crystal; symmetry; method; result
double hexagonal close-packed lanthanum; -; DFT-r2SCAN; "hyperbolic bandwidth 0.00 eV; absorptive part ε_2 of the interband dielectric function averaged from 800 to 2500 nm 57"
HfTiN2; R-3m, rhombohedral; DFT-r2SCAN; bulk modulus B 274 GPa